{"formula": "CsAg2RhF6", "sg": "R-3", "xc": "LDA", "unit-cell volume (hexagonal axes) [Å³]": 482.4, "number of formula units Z": 3, "volume per atom [Å³]": 16.08}
{"formula": "ZrPbS3", "sg": "Pnma, no. 62", "xc": "r2SCAN+rVV10", "unit cell volume [Å³]": 476.8, "number of atoms in the cell": 20}
{"formula": "MgZn4S5", "sg": "R3m", "xc": "PBE", "volume of the conventional unit cell (hexagonal axes) [Å³]": 622.2, "number of atoms in the cell": 30, "volume per atom [Å³]": 20.74}
{"formula": "Ga5Ni3Ho2", "sg": "Cmc2_1, no. 36", "xc": "r2SCAN", "cell volume [Å³]": 638.8, "number of formula units Z": 4}
{"formula": "InNi2Lu2", "sg": "P4/mbm, no. 127", "xc": "SevenNet-0 (machine-learned potential)", "conventional cell volume (10 atoms) [Å³]": 189.7}
{"formula": "Re2P", "sg": "Pnma, no. 62", "xc": "BLYP", "volume of the unit cell (12 atoms) [Å³]": 174.8}
{"formula": "La2NiSnO6", "sg": "P21/c", "xc": "r2SCAN", "unit cell volume (20 atoms) [Å³]": 258.4}
{"formula": "Mg3S2Se", "sg": "R3m, no. 160", "xc": "PBEsol", "unit cell volume (hexagonal axes, 18 atoms) [Å³]": 426.8}
{"formula": "TcK3H8", "sg": "I-42m, no. 121", "xc": "r2SCAN", "unit cell volume [Å³]": 313.4, "number of atoms in the cell": 24}
{"formula": "Sc4SbAs3", "sg": "Pm-3m, no. 221", "xc": "PET-OMAD-S (machine-learned potential)", "unit cell volume [Å³]": 168.7, "number of formula units Z": 1}
{"formula": "Pt4MgGe2", "sg": "P4_2/mnm, no. 136", "xc": "r2SCAN", "conventional cell volume [Å³]": 235.8, "number of atoms in the cell": 14, "volume per atom [Å³]": 16.84}
{"formula": "MgTe2", "sg": "Pnnm, no. 58", "xc": "r2SCAN", "volume of the unit cell [Å³]": 183.2, "number of formula units Z": 2}
{"formula": "ZrNbS3Te", "sg": "P3m1, no. 156", "xc": "rVV10", "volume of the conventional unit cell [Å³]": 140.5, "number of formula units Z": 1}
{"formula": "CaB2C6", "sg": "Fmm2, no. 42", "xc": "HSEsol", "volume of the unit cell (36 atoms) [Å³]": 403.9}
{"formula": "Y2Li2I5Br3", "sg": "Cm, no. 8", "xc": "HSE06+D3", "cell volume (24 atoms) [Å³]": 856.1, "volume per atom [Å³]": 35.67}
{"formula": "Pb2SeTe", "sg": "R-3m, no. 166", "xc": "MACE-MPA-0 (machine-learned potential)", "conventional cell volume (hexagonal axes) [Å³]": 393.2, "number of atoms in the cell": 12}